Calculated properties

Compound  Symmetry  System  Theory  Remark  Result
CdZn4S3Se2  R3m  -  HSE06  -  theoretical minimum direct band gap 1.834 eV
YAlO3  P3m1  -1% biaxial strain in the (0001) plane  HSE06  -  theoretical minimum direct band gap 4.789 eV
Ge4H8N2S2  C2/c  -  optB88-vdW  -  theoretical minimum direct band gap 2.731 eV
C2GeSi  P-4m2, tetragonal  -  r2SCAN0  -  theoretical minimum direct band gap 3.591 eV
Pb5S2Se2Te  R3m, rhombohedral  +2% uniaxial strain along [0001]  HISS  -  theoretical minimum direct band gap 1.105 eV; strain energy per atom 1.284 meV per atom; σ_uniaxial (tensile > 0) 0.669 GPa
CaIn2SiO6  Cc  at 6 GPa  HSE06  -  theoretical minimum direct band gap 3.964 eV
ZnAl2Te4  P-42m  -  DD-RSH-CAM  -  theoretical minimum direct band gap 2.334 eV
Ag2AlInTe4  I-4, tetragonal  -  HSE12+SOC  -  theoretical minimum direct band gap 1.513 eV
Ag2CuF6Ga  C2/m, monoclinic  -  HSE06  doubtful: it relaxed to a cell whose proportions differ from the given one's by over 8%  theoretical minimum direct band gap 2.795 eV; hole eff. mass (directional harmonic avg.) 4.235 m₀
Bi2O8SbV  I-4, tetragonal  at 5 GPa  AM05  -  theoretical minimum direct band gap 2.192 eV
NaRbS2Zn  C2/c, monoclinic  -  PBEsol  -  theoretical minimum direct band gap 2.322 eV
As5Ga6P  C2, monoclinic  +1% uniaxial strain along [100]  HSE06  -  theoretical minimum direct band gap 1.431 eV; hole eff. mass (directional harmonic avg.) 0.155 m₀; strain energy per atom 0.767 meV per atom; σ_uniaxial (tensile > 0) 1.095 GPa
MgCd2Hg2Te5  R3m  +1% biaxial strain in the (0001) plane  B3LYP  doubtful: the k-mesh, or the interpolation on it, may be too coarse  theoretical minimum direct band gap 0.939 eV
Al2As3Ga3P2  R3m, rhombohedral  -  HSE06  -  theoretical minimum direct band gap 2.016 eV
ScGa2BN4  R3m  on the lattice of ScAl2BN4  HSE06  -  theoretical minimum direct band gap 3.756 eV; hole eff. mass (directional harmonic avg.) 0.653 m₀
BaMg2P2  I4/mmm  -  vdW-DF-C09  -  theoretical minimum direct band gap 1.294 eV